Simulation summary

CrMnGaC in P63mc | r2SCAN | total magnetization per formula unit 0.00 μ_B